Simulation summary

Within r²SCAN, Y3Co6Al2 (space group Im-3m) is found to have an average Bader volume of Y of 16.3 Å3, an average Bader volume of Co of 16.9 Å3 and an average Bader volume of Al of 12.0 Å3. Within r²SCAN, fluorite-type radium fluoride is found to have a K/μ of 2.50, a longitudinal wave speed cL of 3.56 km s⁻¹, a shear wave velocity of 1.82 km s⁻¹, an average elastic wave velocity vm of 2.04 km s⁻¹, a Debye temperature of 217 K and a κL,min of 0.51 W m⁻¹ K⁻¹. Within r2SCAN+U+rVV10, monoclinic magnesium vanadium chloride MgV2Cl6 (space group C2/m) is found to have a distance to the convex hull of 0.0 meV/atom and a ρ_calc of 2.88 g/cm³. trigonal TlCr(SO4)2 (space group P-3) was studied in r2SCAN+U shifted to the HSE06 gap, where its static refractive index n(0) equals 1.75, its electronic contribution to the dielectric constant equals 3.08, its n at 589 nm equals 1.78, its long-wavelength Δn equals 0.008, its birefringence at 589 nm equals 0.008 and its Abbe value equals 41. Within HSE06, Li3VSe4 (space group I-42m) is found to have a computed minimum direct band gap of 2.33 eV. monoclinic PdTe2O5 (space group C2/c) was studied in r2SCAN+rVV10, where its band gap pressure coefficient equals -11.5 meV/GPa, its computed hydrostatic deformation potential of the gap (dE_g/dlnV) equals 0.51 eV, its computed hydrostatic deformation potential of the lowest direct gap (dE/d ln V) equals 0.51 eV and its bulk modulus (K) equals 44.6 GPa. Within r2SCAN + spin-orbit coupling, orthorhombic cesium gold telluride CsAuTe (space group Pmma) is found to have a SOC-induced valence-band spin splitting of 0.00 meV, a valence-band linear Rashba/Dresselhaus spin-splitting coefficient of 0.00 eV Å, a spin-splitting energy ΔE (CB) of 0.00 meV and a k-linear conduction-band spin-splitting coefficient of 0.00 eV Å. Er(OH)Se (space group P21/m) was studied in r2SCAN+rVV10, where its volume equals 16.0 Å³/atom.